{"formula": "monoclinic CsKAuF6", "sg": "Cm", "xc": "r2SCAN", "unit cell volume [Å³]": 316.1, "number of formula units Z": 2}
{"formula": "Ti3SiO8", "sg": "Cmmm", "xc": "GFN1-xTB (tight binding)", "unit cell volume (24 atoms) [Å³]": 214.2}
{"formula": "orthorhombic CoNi5Ge3", "sg": "Amm2", "xc": "PBEsol", "unit cell volume [Å³]": 206.4, "number of formula units Z": 2, "volume per atom [Å³]": 11.47}
{"formula": "CSi3", "sg": "P-4m2", "xc": "PET-OMat-S (machine-learned potential)", "unit cell volume [Å³]": 59.57, "number of atoms in the cell": 4, "volume per atom [Å³]": 14.89}
{"formula": "monoclinic Mo4Mn5CrFe2", "sg": "C2/m", "xc": "r2SCAN", "unit cell volume (24 atoms) [Å³]": 290.8, "volume per atom [Å³]": 12.12}
{"formula": "triclinic Be2(BO3)(OH)·H2O", "sg": "P1", "xc": "r²SCAN+rVV10", "unit cell volume (Z = 1) [Å³]": 88.77}
{"formula": "IrSi", "sg": "P21/c", "xc": "PBEsol", "unit cell volume (Z = 4) [Å³]": 108.8, "volume per atom [Å³]": 13.61}
{"formula": "tetragonal CsK2MnO4", "sg": "I-42m", "xc": "r²SCAN+U", "unit cell volume [Å³]": 316.0, "number of formula units Z": 2}
{"formula": "β-AgGaO2", "xc": "HSE06", "unit cell volume [Å³]": 220.9, "number of formula units Z": 4}
{"formula": "monoclinic CrMo2C2", "sg": "C2/m", "xc": "r²SCAN+rVV10", "unit cell volume (Z = 2) [Å³]": 110.2}
{"formula": "tetragonal MgHfNbAg", "sg": "P4mm", "xc": "TM", "unit cell volume [Å³]": 75.21, "number of formula units Z": 1, "volume per atom [Å³]": 18.80}
{"formula": "tetragonal P3O4Br", "sg": "P4/mmm", "xc": "LAK", "unit cell volume (8 atoms) [Å³]": 103.7}
{"formula": "rhombohedral Pb5S3SeTe", "sg": "R3m", "xc": "MACE-MPA-0 (machine-learned potential)", "unit cell volume (hexagonal axes) [Å³]": 881.4, "number of formula units Z": 3}
{"formula": "hexagonal PuZn2", "sg": "P6/mmm", "xc": "HSE06", "unit cell volume (Z = 1) [Å³]": 58.73}
{"formula": "Te2Se", "sg": "R3m", "xc": "r²SCAN+D3(BJ)", "unit cell volume (hexagonal axes) [Å³]": 277.4, "number of formula units Z": 3, "volume per atom [Å³]": 30.82}
{"formula": "monoclinic GaSeBr", "sg": "P2_1/m", "xc": "rVV10", "unit cell volume (Z = 2) [Å³]": 170.6, "volume per atom [Å³]": 28.43}
{"formula": "Ti2W4Al2C5", "sg": "P-6m2", "xc": "r2SCAN", "unit cell volume [Å³]": 152.9, "number of atoms in the cell": 13}
{"formula": "hexagonal Eu2Sc2CAs2", "sg": "P-6m2", "xc": "PBEsol", "unit cell volume (Z = 1) [Å³]": 161.8}
{"formula": "tetragonal V2MoNi", "sg": "P4/mmm", "xc": "PET-OMat-S (machine-learned potential)", "unit cell volume (Z = 1) [Å³]": 53.44}
{"formula": "monoclinic VWO5", "sg": "Cc", "xc": "vdW-DF", "unit cell volume (28 atoms) [Å³]": 324.9}
{"formula": "simple cubic As", "xc": "PBEsol", "unit cell volume [Å³]": 19.57, "number of atoms in the cell": 1}
{"formula": "tetragonal K4Na2Co2O5", "sg": "P4_2/mnm", "xc": "PBE+U", "unit cell volume (Z = 2) [Å³]": 501.5}
{"formula": "orthorhombic ScV5", "sg": "Cmmm", "xc": "r2SCAN", "unit cell volume (Z = 2) [Å³]": 177.0}
{"formula": "trigonal Ti4CSb2P", "sg": "P-3m1", "xc": "LDA", "unit cell volume (8 atoms) [Å³]": 125.6}